Simulation summary

monoclinic HfPbO3 (C2/m, no. 12) by DFT-PBEsol => conventional cell volume (Z = 4) 300.9 Å³, volume per atom 15.04 Å³
tetragonal Pt3RhRu4 (P4mm, no. 99) by PET-OMAD-S (machine-learned potential) => conventional cell volume 111.8 Å³, number of formula units Z 1
monoclinic InB3Sb4 (Cm, no. 8) by DFT-HSE06 => conventional cell volume (Z = 2) 344.6 Å³, volume per atom 21.54 Å³
Y2Mg3Cu4 (C2/m) by DFT-r2SCAN => conventional cell volume (Z = 2) 344.2 Å³, volume per atom 19.12 Å³
monoclinic Cu4BaP2 (P2/m, no. 10) by DFT-r2SCAN => conventional cell volume 121.2 Å³, number of formula units Z 1
monoclinic ordered Pt2Ge0.5Si0.5 (C2/m, no. 12) by DFT-PBE => conventional cell volume 385.8 Å³, number of atoms in the cell 24, volume per atom 16.07 Å³
tetragonal Hf2SnBaO6 (P4/mmm, no. 123) by DFT-PBE => conventional cell volume (Z = 1) 144.6 Å³
orthorhombic ZnSeO3 (Pnma, no. 62) by DFT-HSE06 => conventional cell volume 231.8 Å³, number of atoms in the cell 20
monoclinic Cd5Mg2STe6 (Cm, no. 8) by DFT-PBEsol => conventional cell volume 899.2 Å³, number of formula units Z 2, volume per atom 32.11 Å³
hexagonal Hg2Th (P6_3/mmc, no. 194) by PET-OMat-S (machine-learned potential) => conventional cell volume 156.9 Å³, number of atoms in the cell 6
monoclinic Fe2Y5 (C2/c, no. 15) by MACE-MPA-0 (machine-learned potential) => conventional cell volume (28 atoms) 706.5 Å³, volume per atom 25.23 Å³
tetragonal AlInTi2 (P4/mmm, no. 123) by rVV10 => conventional cell volume 71.19 Å³, number of formula units Z 1